{"formula": "Ti6IrIn", "sg": "Pm-3, No. 200", "xc": "r²SCAN", "Drude plasma frequency [eV]": 1.94, "root-mean-square Fermi velocity [×10⁵ m/s]": 1.38, "resistivity–mean free path product (ρλ) [×10⁻¹⁶ Ω m²]": 19.9}
{"formula": "SrCdBiH", "sg": "P4/nmm, No. 129", "xc": "r²SCAN+D4", "mean atomic volume [A^3/atom]": 24.0}
{"formula": "Ta3Nb4Au2", "sg": "C2/m, No. 12", "xc": "r²SCAN", "Ta-5d N(EF) per eV per Ta atom": 0.91, "Nb-4d N(EF) per eV per Nb atom": 0.85, "Au-5d N(EF) per eV per Au atom": 0.19}
{"formula": "MgNbOsAl", "sg": "F-43m", "xc": "RPA@r²SCAN", "remark": "doubtful: it includes the strain energy of another functional's geometry", "formation energy [eV atom⁻¹]": -0.32}
{"formula": "Nb2P4O15", "sg": "P21, No. 4", "case": "substitutional Mo impurity at the Nb site (MoNb), on the 2a site, fractional coordinates 0.22, 0.98, 0.9", "xc": "r²SCAN with HSE06 band edges", "remark": "Its formation energy is below zero at every Fermi level, so either the crystal takes up this defect in bulk, or a competing phase that would limit it isn't listed", "emission FWHM at 300 K for hole capture in charge state 0 [eV]": 0.78}
{"formula": "CeAc4N5", "sg": "I4, No. 79", "xc": "r²SCAN", "N(EF) [per eV per atom]": 0.38}
{"formula": "bixbyite indium oxide", "sg": "Ia-3, No. 206", "case": "substitutional P impurity at the In site (PIn), 24d site (0.28, 0, 0.25), growth conditions most favorable to the defect", "xc": "r²SCAN with HSE06 band edges", "remark": "further charges may be stable", "midgap formation energy [eV]": -0.94}
{"formula": "RhTaO4", "sg": "Cmmm, No. 65", "case": "(0 1 0) face", "xc": "r²SCAN", "E_vac − EF [eV]": 5.53}
{"formula": "LaTi2Sn", "sg": "Cmcm", "xc": "r²SCAN", "remark": "metallic, and in good metals electrons carry most of the heat", "Pugh's ductility index (B/G)": 1.90, "vl [km/s]": 4.55, "shear wave velocity [km/s]": 2.53, "average elastic wave velocity vm [km/s]": 2.82, "Debye temperature θD [K]": 288, "amorphous limit of the lattice thermal conductivity [W/m·K]": 0.63}
{"formula": "orthorhombic Ag3Sn", "case": "dilute Ga solute", "xc": "r²SCAN", "remark": "it replaces Sn", "ΔH_sol at saturation [eV]": 0.12, "volume change ΔV [Å³ per solute atom]": -7.3}
{"formula": "WPt9Zn2", "sg": "P4/mmm", "xc": "r²SCAN", "main component Vzz of the EFG tensor at W [×10²¹ V/m²]": 3.76, "electric field gradient asymmetry η at the tungsten nucleus": 0.00, "main component Vzz of the EFG tensor at Zn [×10²¹ V/m²]": 0.58, "electric field gradient asymmetry η at the zinc nucleus": 0.00, "Zn quadrupolar coupling magnitude [MHz]": 1.72, "highest NQR transition frequency for Zn [MHz]": 0.515}
{"formula": "Sc6CoZn3", "sg": "P21/m, No. 11", "xc": "r²SCAN", "distance between the nearest scandium and cobalt atoms [Å]": 2.61, "distance between the nearest scandium and zinc atoms [Å]": 2.74}
{"formula": "MnPd9Pt2", "sg": "P4/mmm, No. 123", "xc": "r²SCAN", "formation energy [eV atom⁻¹]": -0.14}
{"formula": "tetragonal PdS(001)/cubic PbTiO3(100) heterointerface", "xc": "r²SCAN+rVV10 with HSE06 band edges", "valence band offset ΔEv (positive if lower in PbTiO3) [eV]": 1.16, "conduction band offset ΔEc (positive if lower in PbTiO3) [eV]": -0.67}
{"formula": "LiIrTe2", "sg": "R-3m", "xc": "r²SCAN+D3(BJ)", "remark": "doubtful", "average high-frequency dielectric constant": 14.81, "mean long-wavelength refractive index": 3.849}
{"formula": "Al2BiSbTe4", "sg": "P2/m", "case": "at 3 GPa", "xc": "PBEsol", "lowest optical-branch frequency at the BZ center (negative for an imaginary mode) [1/cm]": -39.17}
{"formula": "CaAg2Si2", "sg": "P4/nmm, No. 129", "xc": "r²SCAN", "ε2 at 3 eV excluding the intraband (Drude) term": 9.9, "ε2 at 5 eV excluding the intraband (Drude) term": 6.4}
{"formula": "Sc4SbS2", "sg": "Cmcm, No. 63", "xc": "rev-vdW-DF2", "remark": "doubtful: it includes the strain energy of another functional's geometry", "formation energy [eV atom⁻¹]": -1.53}
{"formula": "orthorhombic antimony selenide", "sg": "Pnma, No. 62", "case": "(1 0 1) face, terminated by Se over Se, from the bulk band edges", "experimental value": "Sb2Se3 (Pnma): surface electron affinity 4.15 eV", "xc": "r²SCAN+rVV10", "E_vac − E_CBM [eV]": 4.82}
{"formula": "AcMg9Ag2", "sg": "I41/amd, No. 141", "xc": "r²SCAN", "crystallographic density Dx [g/cc]": 3.97, "E_compound − E_competing phases [meV atom⁻¹]": -12, "cohesive energy of the solid [eV atom⁻¹]": 2.22, "Fermi-level density of states [per eV per atom]": 0.38}
{"formula": "Ti3Ni12Si", "sg": "P4/mmm", "xc": "r²SCAN", "Ti-3d N(EF) per eV per Ti atom": 0.079, "Ni-3d N(EF) per eV per Ni atom": 0.085, "Si-3p N(EF) per eV per Si atom": 0.20}
{"formula": "C14H14N4O6", "sg": "P-1, No. 2", "case": "+3% axial strain in the [100] direction", "xc": "HSE06+D3(BJ)", "computed energy gap [eV]": 3.58}
{"formula": "NaPuMo2O8", "sg": "I-4, No. 82", "xc": "r²SCAN", "magnetisation μ0M [T]": 0.37}
{"formula": "Ca3AlN3", "sg": "P21/c, No. 14", "xc": "r²SCAN", "mean Bader charge on calcium atoms [e]": 1.42, "mean Bader charge on aluminum atoms [e]": 2.42, "mean Bader charge on nitrogen atoms [e]": -2.23}
{"formula": "CaY2Se4", "sg": "Cmcm, No. 63", "xc": "r²SCAN+rVV10 shifted to the HSE06 gap", "computed excess of the optical onset over the energy gap [eV]": 0.75, "energy at which direct absorption first reaches 10 per micrometre [eV]": 3.14, "α_direct at λ = 589 nm [per μm]": 0.00, "theoretical maximum power conversion efficiency of a 0.5 μm thick solar cell from direct absorption [%]": 9.1}
{"formula": "MgMnV(PO4)2F2", "sg": "P1, No. 1", "xc": "r²SCAN+U", "mean atomic volume [A^3/atom]": 12.2}
{"formula": "CsNa2BiBr6", "sg": "R3, No. 146", "xc": "r²SCAN+rVV10", "distance between the nearest bismuth and bromine atoms [Å]": 2.84, "distance between the nearest sodium and bromine atoms [Å]": 2.89, "distance between the nearest cesium and bromine atoms [Å]": 3.49}
{"formula": "M-type lutetium tantalate", "sg": "C2/c, No. 15", "case": "+2% (100) biaxial strain", "xc": "PET-OMat-S (machine-learned potential)", "total energy per atom referenced to zero strain [meV atom⁻¹]": 8.978, "mean in-plane stress (negative in compression) [GPa]": 5.580}
{"formula": "HgCd3Te4", "sg": "I-42m, No. 121", "case": "Hg on the Cd site (HgCd), 2b site (0, 0, 0.5), under growth conditions most favorable to the defect", "xc": "r²SCAN+rVV10 with HSE06 band edges", "E_f(q = +2, EF = E_VBM) [eV]": 0.64, "E_f(q = +1, EF = E_VBM) [eV]": 0.40, "E_f(q = 0, EF = E_VBM) [eV]": 0.01}
{"formula": "Na2CaPuCl8", "sg": "P2/m, No. 10", "xc": "r²SCAN+rVV10 shifted to the HSE06 gap", "computed excess of the optical onset over the energy gap [eV]": 0.21, "energy at which direct absorption first reaches 10 per micrometre [eV]": 4.53, "α_direct at λ = 589 nm [per μm]": 0.30, "theoretical maximum power conversion efficiency of a 0.5 μm thick solar cell from direct absorption [%]": 17.1}
{"formula": "MnNi2Zn", "sg": "Fm-3m, No. 225", "case": "(1 1 0) face, t_film = 8.0 Å", "xc": "HISS", "D(E) averaged from about 0.2 eV below to about 0.2 eV above EF [states/eV per atom]": 0.280, "largest on-site spin moment [μ_B]": 4.329}
{"formula": "Sc6MgZn5", "sg": "Immm, No. 71", "xc": "r²SCAN", "computed energy gap [eV]": 0.00}